| compound | space group | method | result |
|---|---|---|---|
| Na4O8Zr3 | #213 | r²SCAN | volume of the conventional unit cell (Z = 4) 802.8 Å³; volume per atom 13.38 Å³ |
| Bi12O20Ti | #197 | vdW-DF2 | volume of the conventional unit cell 1179 Å³; number of formula units Z 2 |